First-principles data

* Co₅IrTi₂ (#38): r2SCAN+rVV10 conventional cell volume (Z = 2) 186.8 Å³, volume per atom 11.67 Å³
* Cd4Te3Se (P63mc): GGA-PBEsol unit cell volume 530.6 Å³, number of formula units Z 2, volume per atom 33.16 Å³
* ZnMgO₂ (#123): GGA-PBEsol unit cell volume 38.24 Å³, number of atoms in the cell 4, volume per atom 9.561 Å³
* kesterite Cu2ZnSnSe4 (I-4): r²SCAN unit cell volume (Z = 2) 369.9 Å³, volume per atom 23.12 Å³
* MoWTe₄ (#187): r2SCAN+rVV10 unit-cell volume 154.2 Å³, number of formula units Z 1
* SnGe4Se3Te2 (I4mm): LDA cell volume (20 atoms) 486.7 Å³
* Zn₂Cd₃SeTe₄ (#160): Stillinger-Weber (force field) volume of the conventional unit cell (hexagonal axes) 911.0 Å³, number of formula units Z 3
* HgMg₃Se₄ (#215): WC cell volume 217.9 Å³, number of formula units Z 1
* Cr₃V₃Ge₂ (#155): GGA-PBEsol conventional cell volume (hexagonal axes, Z = 3) 295.2 Å³, volume per atom 12.30 Å³
* NiSbSe (P213): r²SCAN cell volume (Z = 4) 227.2 Å³
* RhSrSi₃ (#107): r²SCAN cell volume 181.1 Å³, number of formula units Z 2
* V₃KO₇ (#12): r²SCAN cell volume V 566.7 Å³, number of formula units Z 4, volume per atom 12.88 Å³
* CrSe₂ (#58): r²SCAN unit cell volume (6 atoms) 117.8 Å³
* Ni₂La₂O₅ (#15): r2SCAN+U unit cell volume 458.6 Å³, number of formula units Z 4, volume per atom 12.74 Å³
* Hg₃ZnS₄ (#215): GGA-PBEsol cell volume 190.7 Å³, number of formula units Z 1
* GaAuTe₂ (#26): HSE06 volume of the unit cell 241.0 Å³, number of atoms in the cell 8